First-principles data

PBE gives ordered Sn0.25Si0.25Ge0.5 in #6 a cell volume of 307.2 Å³ and a number of atoms in the cell of 12.

r2SCAN predicts that SrCa(O2)2 in C2/m has a unit cell volume of 155.5 Å³ and a number of atoms in the cell of 12.

r2SCAN predicts that Ba3NiC6 in #176 has a unit cell volume (20 atoms) of 460.0 Å³.

PBE predicts that Dy2CoPb4 in #129 has a unit-cell volume of 381.8 Å³ and a number of atoms in the cell of 14.

r2SCAN+U gives MnFeP2O7 in #1 a volume of the unit cell of 124.6 Å³, a number of formula units Z of 1 and a volume per atom of 11.33 Å³.

PBEsol gives In6P3BiSb2 in #8 a cell volume V of 727.5 Å³ and a number of formula units Z of 2.

SG4 gives ZrTa5B6 in #12 a conventional cell volume (Z = 2) of 293.0 Å³.

r2SCAN gives MgGa2GeN4 in Pmm2 a unit cell volume of 93.23 Å³ and a number of formula units Z of 1.

PBEsol gives Sn2PbSi2 in R3m a unit cell volume (hexagonal axes) of 884.2 Å³, a number of atoms in the cell of 30 and a volume per atom of 29.47 Å³.

r2SCAN+rVV10 predicts that bismuth indate (BiInO3) in #161 has a unit cell volume (hexagonal axes) of 427.2 Å³, a number of formula units Z of 6 and a volume per atom of 14.24 Å³.

r2SCAN gives LaRh3Si2 in #74 a cell volume V of 394.1 Å³ and a number of formula units Z of 4.

HSE06 gives MgHfTeO6 in #149 a cell volume V of 101.3 Å³ and a number of formula units Z of 1.